{"formula": "monoclinic Cr5SnSe8", "sg": "Cm", "xc": "r2SCAN", "net magnetization [Bohr magnetons per atom]": 1.14}
{"formula": "orthorhombic YMg4Pd", "sg": "Pmma", "xc": "anisotropic Eliashberg theory in r²SCAN", "superconducting transition temperature from anisotropic Eliashberg theory in r2SCAN, including any correction for spin-orbit coupling [K]": 0.0}
{"formula": "rhombohedral Ti2In2N", "sg": "R-3m", "xc": "r²SCAN, Reuss's bound at 300 K", "bulk modulus in the Reuss approximation at T = 300 K from the r2SCAN meta-GGA [GPa]": 108.5}
{"formula": "cubic Sm3Sb5O12", "sg": "I-43m", "xc": "r2SCAN", "highest longitudinal piezoelectric constant e [C/m2]": 0.32, "highest longitudinal piezoelectric charge constant d [pC/N]": 3.9, "max. piezo charge constant d (shear mode) [pC/N]": 6.7, "magnitude of the piezoelectric charge constant under hydrostatic pressure [pC/N]": 0.0, "maximum longitudinal piezoelectric voltage coefficient [mV m/N]": 23.0, "highest thickness coupling coefficient k_t² [%]": 0.5}
{"formula": "tetragonal SrPbS2", "sg": "P4/mmm", "xc": "r²SCAN+rVV10", "theoretical direct gap E_g^dir [eV]": 1.13}
{"formula": "Bi (0001) bonded to VSi2 (0001) (C40 type)", "xc": "r²SCAN+rVV10", "reversible work per unit area to separate the interface into two free surfaces [J/m^2]": 0.81, "adhesion energy W_ad (capped at twice the metal's surface energy) [J/m^2]": 0.62, "wetting angle [°]": 0, "metal–substrate distance [Å]": 2.64}
{"formula": "BaSrMgP2", "sg": "Cmc21", "xc": "r²SCAN and r²SCAN+rVV10", "remark": "signs depend on the cell's orientation", "EO coefficient r33 [pm/V]": 4.17, "EO coefficient r42 [pm/V]": -1.90, "EO coefficient r13 [pm/V]": -1.59, "EO coefficient r23 [pm/V]": -1.44, "EO coefficient r51 [pm/V]": -1.08}
{"formula": "tetragonal BaCdSbF", "sg": "P4/nmm", "xc": "HSE06 + SOC", "Seebeck tensor component S_aa at 600 K without doping [uV/K]": -225, "Seebeck tensor component S_aa at 900 K without doping [uV/K]": -171, "intrinsic S_cc(600 K) [uV/K]": -625, "intrinsic S_cc(900 K) [uV/K]": -423}
{"formula": "monoclinic Li2Mn(HPO4)(PO4)", "sg": "P21", "xc": "HSE06", "maximum absolute site-projected moment within Mn spheres [μB]": 3.34}
{"formula": "trigonal Ba3CaSn2O6", "sg": "P-3m1", "xc": "r2SCAN", "incompressibility [GPa]": 67}
{"formula": "Sr2IrCuGa4", "sg": "Amm2", "xc": "r2SCAN", "mean net atomic charge of Sr from Bader analysis [e]": 1.35, "mean net atomic charge of Ir from Bader analysis [e]": -1.51, "mean net atomic charge of Cu from Bader analysis [e]": -0.67, "mean net atomic charge of Ga from Bader analysis [e]": -0.13}
{"formula": "monoclinic LaNbO4", "sg": "P2/c", "case": "electrons", "xc": "HSE06 + SOC", "absolute Seebeck coefficient S(T = 600 K) at doping level N = 1e+18 cm⁻³ [uV/K]": -713, "absolute Seebeck coefficient S(T = 600 K) at doping level N = 1e+19 cm⁻³ [uV/K]": -514, "absolute Seebeck coefficient S(T = 600 K) at doping level N = 1e+20 cm⁻³ [uV/K]": -318, "absolute Seebeck coefficient S(T = 600 K) at doping level N = 1e+21 cm⁻³ [uV/K]": -138}
{"formula": "tetragonal Rb2CaMgBi2", "sg": "P-4m2", "xc": "AM05+SOC", "volume [Å³/atom]": 39.3}
{"formula": "cubic TiAu2Ga", "sg": "Fm-3m", "xc": "PBEsol", "theoretical E_gap [eV]": 0.00}
{"formula": "rhombohedral Na4Cu3FeO8", "sg": "R-3m", "xc": "r²SCANh", "net magnetization [Bohr magnetons per atom]": 0.00}
{"formula": "HgCdTeS", "sg": "R3m", "xc": "HSE06", "remark": "without spin-orbit coupling", "theoretical E_gap [eV]": 0.31}